At the DFT-r2SCAN level, N3 Rh1 Sr3 (space group P6₃/m) shows a resistivity times mean free path along worst axis of 166 ×10⁻¹⁶ Ω m² and a spin polarisation of current of -27 %.
At the DFT-r2SCAN level, YHfZr2N4 (space group R3m) shows a resistivity times mean free path along worst axis of 13.7 ×10⁻¹⁶ Ω m².
According to DFT-r2SCAN, Ge4 Ir3 Y2 Zn1 (space group P4̄m2) has a resistivity times mean free path along worst axis of 42.2 ×10⁻¹⁶ Ω m².
According to DFT-r2SCAN, Bi1 In1 N2 Ti4 (space group P6̄m2) has a resistivity times mean free path along worst axis of 46.7 ×10⁻¹⁶ Ω m².
According to DFT-r2SCAN, Pd1 Pt1 Sr4 (space group I4₁/amd) has a resistivity times mean free path along worst axis of 90.4 ×10⁻¹⁶ Ω m².
According to DFT-r2SCAN, Au6 Cu2 Mg1 (space group C2/m) has a resistivity times mean free path along worst axis of 13.6 ×10⁻¹⁶ Ω m².
According to r2SCAN+rVV10, Cl8 Cs1 H2 Te1 (space group P1̄) has a resistivity times mean free path along worst axis of 419 ×10⁻¹⁶ Ω m².
At the DFT-r2SCAN level, Al3 Ti2 Zn1 (space group Cmmm) shows a resistivity times mean free path along worst axis of 17.5 ×10⁻¹⁶ Ω m².
According to DFT-r2SCAN, Ca1 In6 Mg1 (space group P6̄m2) has a resistivity times mean free path along worst axis of 11.2 ×10⁻¹⁶ Ω m².
At the DFT-r2SCAN level, Mo5 Rh6 V1 (space group Immm) shows a resistivity times mean free path along worst axis of 8.03 ×10⁻¹⁶ Ω m².
At the DFT-r2SCAN level, Hf2 P1 Zn1 (space group P2₁/m) shows a resistivity times mean free path along worst axis of 37.3 ×10⁻¹⁶ Ω m².
At the DFT-r2SCAN level, Sr2RhZn3Ge4 (space group P-4m2) shows a resistivity times mean free path along worst axis of 30.9 ×10⁻¹⁶ Ω m².
According to DFT-r2SCAN, Ag3 Ca2 Y1 (space group Cmmm) has a resistivity times mean free path along worst axis of 18.9 ×10⁻¹⁶ Ω m².
At the DFT-r2SCAN level, Hg5 Te1 Tl2 (space group Cm) shows a resistivity times mean free path along worst axis of 260 ×10⁻¹⁶ Ω m².
According to DFT-r2SCAN, La5 Zn4 (space group C2/m) has a resistivity times mean free path along worst axis of 40.5 ×10⁻¹⁶ Ω m².
According to r2SCAN+rVV10, Bi2 Pt2 Sn1 (space group P2₁/m) has a resistivity times mean free path along worst axis of 32.6 ×10⁻¹⁶ Ω m².
At the DFT-r2SCAN level, Mo5 Nb6 V1 (space group Immm) shows a resistivity times mean free path along worst axis of 12.3 ×10⁻¹⁶ Ω m².
At the DFT-r2SCAN level, Pd2Cu5Au (space group I4/mmm) shows a resistivity times mean free path along worst axis of 11.0 ×10⁻¹⁶ Ω m².
At the DFT-r2SCAN level, As1 Cr1 Ni1 (space group Pnma) shows a resistivity times mean free path along worst axis of 49.1 ×10⁻¹⁶ Ω m² and a spin polarisation of current of 49 %.
According to DFT-r2SCAN, Zr6PdAs2 (space group P-62m) has a resistivity times mean free path along worst axis of 30.0 ×10⁻¹⁶ Ω m².
At the DFT-r2SCAN level, Fe4 Ge6 Mg1 (space group I4̄2m) shows a resistivity times mean free path along worst axis of 393 ×10⁻¹⁶ Ω m².
According to DFT-r2SCAN, YZrGa4 (space group I-4m2) has a resistivity times mean free path along worst axis of 39.7 ×10⁻¹⁶ Ω m².
According to DFT-r2SCAN, Fe1 Pt5 (space group Amm2) has a resistivity times mean free path along worst axis of 12.5 ×10⁻¹⁶ Ω m² and a spin polarisation of current of 19 %.
According to r2SCAN+rVV10, Y2C (space group P-3m1) has a resistivity times mean free path along worst axis of 64.1 ×10⁻¹⁶ Ω m².
According to DFT-r2SCAN, Pt2 Rh6 Ru3 (space group P1̄) has a resistivity times mean free path along worst axis of 7.57 ×10⁻¹⁶ Ω m².
According to DFT-r2SCAN, Hf1 Pt5 Sc4 (space group P4/mmm) has a resistivity times mean free path along worst axis of 11.0 ×10⁻¹⁶ Ω m².
According to DFT-r2SCAN, Sr2CoRh2 (space group Immm) has a resistivity times mean free path along worst axis of 57.4 ×10⁻¹⁶ Ω m².
According to DFT-r2SCAN, In1 Rh2 Sn2 (space group Pmmn) has a resistivity times mean free path along worst axis of 25.9 ×10⁻¹⁶ Ω m².
According to r2SCAN+U, Co2 Cr3 Mn3 O16 (space group Cm) has a resistivity times mean free path along worst axis of 364 ×10⁻¹⁶ Ω m² and a spin polarisation of current of 100 %.
At the DFT-r2SCAN level, Fe4PdAl5 (space group P4/mmm) shows a resistivity times mean free path along worst axis of 64.8 ×10⁻¹⁶ Ω m².
According to DFT-r2SCAN, Ag2 Pd5 W1 (space group I4/mmm) has a resistivity times mean free path along worst axis of 19.6 ×10⁻¹⁶ Ω m².
At the DFT-r2SCAN level, Mg2CuSi (space group Amm2) shows a resistivity times mean free path along worst axis of 20.2 ×10⁻¹⁶ Ω m².